Calculated properties

## RhCo (space group P4/mmm), (101) slab, 10.5 Å thick film
BEEF-vdW results
total magnetic moment per atom: 1.4 μ_B/atom

## MgVN2 (space group R-3m), (10-10) slab, 5.8 Å thick film
DFT-PBEsol results
total magnetic moment per atom: 0.1 μ_B/atom

## NiRhF6 (space group R-3)
r2SCAN+U results
total magnetic moment per atom: 0.4 μ_B/atom

## Ba3ScTi2O8 (space group P-3m1)
r2SCAN+U results
total magnetic moment per atom: 0.1 μ_B/atom

## Cu6MgOF11 (space group P1)
DFT-r2SCAN results
total magnetic moment per atom: 0.2 μ_B/atom